crystal & functional & work of separation [J m-2] & shortest interatomic distance across the interface [Å] & interfacial dipole [eV] \\
\hline
TeO3(11-20) on RbSmS2(10-14) & r2SCAN+rVV10 & 1.55 & 1.70 & 2.24 \\